Simulation summary

With r2SCAN+rVV10, we obtain for NbN (100) [Fm-3m] on a Cu2ZnSiTe4 (001) [I-42m] substrate (remark: this method failed a lab check: work of separation) a work of separation of 0.88 J/m^2.
With DFT (r2SCAN), we obtain for NiRh2Cu6 (P-1) an average Ni Bader charge of 0.04 e, an average Rh Bader charge of -0.29 e and an average Cu Bader charge of 0.09 e.
With PET-OMat-S (machine-learned potential), we obtain for Ta2W3N5 (P-6m2) a lowest optical phonon frequency at Γ (imaginary shown as negative) of 54.07 cm-1.
With r2SCAN+rVV10, we obtain for Ca(N3)2·2H2O (P21/c) a linear pressure coefficient of Eg of 5.3 meV/GPa, a calculated slope of Eg versus the natural logarithm of volume of -0.22 eV, a calculated volume deformation potential of the minimum direct band gap of -0.37 eV and a bulk modulus −V(∂P/∂V) of 40.9 GPa.
With hybrid DFT (HSE06), we obtain for Rb2TlKH4 (Cmmm) (on the lattice of CsRb2KH4) a lowest optical phonon frequency at Γ (imaginary shown as negative) of -240.2 cm-1.
With r2SCAN+rVV10 with HSE06 band edges, we obtain for a WS2 (0001) [P63/mmc]/InSb (111)A [F-43m] stack a valence band lineup (WS2 measured from InSb) of -0.96 eV and a conduction band lineup (WS2 measured from InSb) of 0.45 eV.
With HSE06 + SOC, we obtain for holes in Ba2In2O5 (Ima2) a Seebeck coefficient S at T = 600 K and doping concentration 1e+18 cm⁻³ of 579 μV K⁻¹, a Seebeck coefficient S at T = 600 K and doping concentration 1e+19 cm⁻³ of 381 μV K⁻¹, a Seebeck coefficient S at T = 600 K and doping concentration 1e+20 cm⁻³ of 184 μV K⁻¹ and a Seebeck coefficient S at T = 600 K and doping concentration 1e+21 cm⁻³ of 32 μV K⁻¹.
Calculations on SnIr2LaSb (P4/nmm) with DFT (r2SCAN) yield a calculated E_gap of 0.00 eV.
With DFT (r2SCAN), we obtain for Ni2BeSi (P4/mmm) a mass per unit volume of 6.534 g cm⁻³, an average nearest-neighbor distance of 2.334 angstrom, a lattice parameter a of 2.750 angstrom, a cell length c of 5.192 angstrom and a mean Ni-site bond distance (CN = 14) of 2.492 angstrom.
Calculations on NpI2Br2 (P2/m) with r2SCAN+rVV10 shifted to the HSE06 gap yield a refractive index n (λ → ∞) of 2.21, an electronic contribution to the dielectric constant of 4.89, a n at 589 nm of 2.77, a birefringence Δn at long wavelengths of 0.541, an optical anisotropy Δn (589 nm) of 1.460 and a direct-transition absorption onset at α = 1 × 10⁴ cm⁻¹ of 1.87 eV.
With DFT (r2SCAN), we obtain for Am2CN2Cl2 (C2/m) an electric field gradient Vzz at C of -3.97 ×10²¹ V/m², an asymmetry parameter η of the C EFG tensor of 0.04, an electric field gradient Vzz at N of 1.40 ×10²¹ V/m², an asymmetry parameter η of the N EFG tensor of 0.05, a magnitude of the N quadrupole coupling constant of 0.691 MHz and a highest ν_NQR(N) of 0.526 MHz.
Calculations on Ag3OF2 (C2/m) with DFT (r2SCAN) yield an electric field gradient Vzz at O of -5.12 ×10²¹ V/m², an asymmetry parameter η of the O EFG tensor of 0.66, a magnitude of the O quadrupole coupling constant of 3.17 MHz, a highest ν_NQR(O) of 0.887 MHz, an electric field gradient Vzz at F of 3.40 ×10²¹ V/m² and an asymmetry parameter η of the F EFG tensor of 0.55.
With DFT (r2SCAN), we obtain for Zn9Ag4Sc11 (Cmmm) a Sc 3d projected DOS at the Fermi level (states/eV per Sc atom) of 1.14, an Ag 4d projected DOS at the Fermi level (states/eV per Ag atom) of 0.050 and a Zn 3d projected DOS at the Fermi level (states/eV per Zn atom) of 0.018.
Calculations on C6H2Ag2N2O4 (P43) with r2SCAN+rVV10 yield a bulk modulus −V(∂P/∂V) of 33.8 GPa.
With DFT (r2SCAN), we obtain for merenskyite (PdTe2) a shear modulus of 22 GPa and a Young's modulus E of 58 GPa.
With DFT (r2SCAN), we obtain for SnIrLa4 (C2/c) a mean Bader basin volume V_Bader of La of 27.8 Å3, a mean Bader basin volume V_Bader of Ir of 37.3 Å3 and a mean Bader basin volume V_Bader of Sn of 43.6 Å3.